DFT results

DFT (r2SCAN) run on GaAl2PBi2 (P3m1) finished: unit cell volume (6 atoms) = 168.5 Å³, volume per atom = 28.09 Å³
r²SCAN+rVV10 run on AlMgCuTe3 (P3m1) finished: unit cell volume = 162.7 Å³, number of atoms in the cell = 6, volume per atom = 27.12 Å³
DFT (r2SCAN) run on Co8N (Fm-3m) finished: unit cell volume = 368.6 Å³, number of atoms in the cell = 36
DFT (PBEsol) run on Ag4RuY5 (P4/mmm) finished: unit cell volume (10 atoms) = 221.2 Å³
r²SCAN+D3(BJ) run on Rh4IrNb5 (P4/mmm) finished: unit cell volume = 154.5 Å³, number of atoms in the cell = 10, volume per atom = 15.45 Å³
DFT (PBEsol) run on MgZn5S6 (C2/m) finished: unit cell volume = 387.7 Å³, number of formula units Z = 2
DFT (PBEsol) run on Pt8NiAu (P4/m) finished: unit cell volume (10 atoms) = 148.2 Å³
EAM (force field) run on Al4Cu (R-3m) finished: unit cell volume (hexagonal axes, Z = 3) = 236.2 Å³